Computed values

[r2SCAN] K2ThF6 (P-62m), at 300 K: third-order anharmonic force in classically sampled thermal configurations as a percent of the harmonic force = 20, percentage share of four-phonon interactions in the scattering of heat-conducting phonons = 19, percentage contribution of tunneling to thermal conductivity = 15
[r2SCAN] LaNi2Pt3 (P6/mmm): mean Bader charge on lanthanum atoms = 1.71 e, mean Bader charge on nickel atoms = 0.12 e, mean Bader charge on platinum atoms = -0.65 e
[HSE06] cubic CuI(110)/AlSb(110) (remark: not checked against measurements): valence band offset Ev(CuI) − Ev(AlSb) = -0.56 eV, conduction band offset Ec(CuI) − Ec(AlSb) = 0.43 eV
[MACE-MPA-0 (machine-learned potential)] NiCu2Al4 (I4/mmm): V/N = 14 Å³ per atom
[r2SCAN] MgCd2As2 (P-3m1): effective mass of conduction electrons within the a–b plane = 0.18 mₑ, conduction-band effective mass along c = 0.16 mₑ
[r2SCAN+rVV10 with HSE06 band edges] Cmcm V2B3(010) on P4/nmm LaCuOSe(100) (remark: this method failed a lab check: a barrier's change between two metals on one substrate): n-type Schottky barrier = 0.878 eV, p-type Schottky barrier = 1.75 eV
[r2SCAN+rVV10] Sc5Si2Te (I4/mcm): heat of formation = -0.9 eV atom⁻¹
[DD-r2SCANH with spin-orbit coupling] β-gallia (C2/m): excess of the smallest direct bandgap over the fundamental bandgap at the DD-r2SCANH level = 0.00 eV
[HSE06] Pb2ZrTiN4 (P4mm), using the Ba2ZrTiN4 cell parameters: calculated band-gap energy = 1.0 eV
[r2SCAN+rVV10] ZnSbI (Cmcm): conduction-band effective mass along c = 0.11 mₑ, electron effective mass along [010] = 0.39 mₑ, electron effective mass me* along the a direction = 0.47 mₑ
[r2SCAN] La2RhCu3Sb4 (P-4m2): ε″ (interband, 0.5 eV) = 66, ε″ (interband, 0.75 eV) = 40, ε″ (interband, 1 eV) = 25, ε″ (interband, 1.25 eV) = 22, ε″ (interband, 1.5 eV) = 20, ε″ (interband, 2 eV) = 16
[r2SCAN+rVV10] SrPdAgSb2 (I-4m2): bare Drude plasma energy = 4.16 eV, lowest plasmon energy ħω_pl = 12.92 eV, localized surface plasmon resonance quality factor −ε1/ε2 at 633 nm = 0.21, solar absorptance αs (opaque) = 51 %, bandwidth of hyperbolic dispersion = 0.00 eV